DFT results

Within r²SCAN+U, AgCuGaF6 in C2/c is found to have a calculated Eg^dir of 1.48 eV. C9H20Br5N in I-4 was studied in r²SCAN+rVV10, where its mean Bader atomic volume of carbon equals 8.8 Å3, its mean Bader atomic volume of hydrogen equals 6.5 Å3, its mean Bader atomic volume of nitrogen equals 7.2 Å3 and its mean Bader atomic volume of bromine equals 34.6 Å3. Within r²SCAN+rVV10, CuGaS2(110) covered by RbErO2(10-14) is found to have a work of separation W_sep of 0.746 J/m2, a d_min (film–substrate) of 1.83 Å and an interface dipole potential step ΔV of -2.23 eV. Within HSE06 + SOC, ZnGaAlTe3Se in P1 is found to have a thermopower S (undoped, best-conducting direction, 900 K) of -81 uV/K, an intrinsic Seebeck coefficient along the second most conductive axis at 900 K of -117 uV/K and an undoped Seebeck coefficient along the third-best conducting direction at 900 K of -484 uV/K.